crystal; symmetry; case; functional; result; experiment
rutile MgF2; P42/mnm; at 2 GPa; PBE+D3(BJ); direction-averaged hole mass m_h (harmonic mean) 2.789 m₀; -
Cs2AgAlC6; Imm2; -; DFT (r2SCAN); V/N 27 Å³ per atom; -
GdSbBr6; R3; -; r²SCAN+rVV10; enthalpy of formation -1.4 eV/atom; -
LiNi2P2; I4/mmm; -; phonons alone in PBEsol, at 300 K; electron mean free path at 300 K 7.0 nm; -
CuAg3O2; R-3m; -; DFT (PBEsol); V/N 16 Å³ per atom; -
Li5Cl4Br; I4/mmm; pressurized to 8 GPa; HSE03; calculated band gap E_g 7.3 eV; -
CsWTc2As3; P21/m; -; hybrid DFT (HSE06); calculated smallest valence-to-conduction band separation at the same k-point 0.58 eV; -
LaLuSc2O6; Pmc21; -; DFT (r2SCAN); V/N 13 Å³ per atom; -
Ti4MnBeSi2; I4/mcm; double counting: fixed, kelvin: 600; PBEsol+DMFT at 600 K with a fixed double counting; relative DMFT spectral weight of the magnetic ions at the poorer gap edge (taken as 0 for no gap or a gap set by a wide band) 0.0 %; -
GaP; -; pressurized to 8 GPa; GW (G0W0 from PBE); calculated band gap E_g 2.0 eV; GaP (F-43m): band gap 2.24 eV (p-type)
Ge2SiC; P-4m2; uniaxial [001] strain of -3%, laterally clamped; DFT (r2SCAN); "average nearest-neighbour interatomic distance 2.128 Å; shortest bond length from Si to its first coordination sphere 2.295 Å; largest Si–ligand distance in the first coordination shell 2.295 Å"; -
ZrMnRh2; Fm-3m; -; DFT (r2SCAN); enthalpy of formation -0.8 eV/atom; -
CaCN2; R-3m; -; HSE06@PBE; calculated band gap E_g 4.8 eV; -
Cs4Al3F13; P4/mmm; -; DFT (LDA); calculated density 4.77 g/cc; -
PdI2Br; C2; -; DFT (r2SCAN); enthalpy of formation -0.3 eV/atom; -
MgVO3; R-3; double counting: following, kelvin: 600; PBEsol+DMFT at 600 K, paramagnetic; "DMFT bandgap E_g in the PM phase 0.0 eV; maximum single-axis long-lived local moment of the paramagnetic phase from DMFT 0.9 Bohr magnetons; largest single-axis instantaneous local moment from dynamical mean-field theory 1.53 Bohr magnetons"; -